First-principles data

Ag2CdGeSe2Te2 (C2); PET-MAD-S 1.6 (machine-learned potential); volume of the conventional unit cell (16 atoms) 467.3 Å³; volume per atom 29.21 Å³
Nb2MgO6 (#136); SevenNet-0 (machine-learned potential); cell volume V 214.3 Å³; number of formula units Z 2; volume per atom 11.91 Å³
MgHf2N3 (Immm); r2SCAN; conventional cell volume 134.6 Å³; number of atoms in the cell 12; volume per atom 11.22 Å³
Ga4AsSb3 (#8); PBEsol; cell volume V 432.5 Å³; number of formula units Z 2
MgMn2P2O8F2 (#1); r²SCAN+U; cell volume (Z = 1) 172.8 Å³
CdSe (P3221); r²SCAN+rVV10; cell volume (Z = 3) 144.8 Å³
NaMnAm3Ti3O12 (P1); r²SCAN+U; volume of the conventional unit cell 236.6 Å³; number of formula units Z 1; volume per atom 11.83 Å³
In2SnC (P63/mmc); PBEsol; cell volume (Z = 2) 155.9 Å³
W7NbC8 (#225); RPBE; cell volume V 685.3 Å³; number of formula units Z 4
CrCa3N3 (#63); PET-OMat-S (machine-learned potential); conventional cell volume (28 atoms) 436.9 Å³; volume per atom 15.60 Å³
ScCsIBr3 (#14); HSE06; cell volume (24 atoms) 1010 Å³; volume per atom 42.09 Å³
PdPS (Pbcn); r²SCAN+rVV10; unit cell volume (24 atoms) 434.6 Å³